Simulation summary

| formula | space group | theory | formation energy from the elements [eV atom⁻¹] |
|---|---|---|---|
| VSn | P213 | LDA | 0.08 |
| Ba3Ca3Mo2N8 | #19 | r2SCAN | -1.16 |
| CeFeSi | P4/nmm | r2SCAN | -0.47 |
| MgPb2S2Se | #71 | r2SCAN | -0.92 |
| Mg3Sc2O6 | #160 | r2SCAN | -3.25 |
| ScVP | #62 | r2SCAN | -1.17 |
| BaSr2WN4 | #61 | r2SCAN | -1.20 |
| ZrFe6Ge4 | #166 | r2SCAN | -0.22 |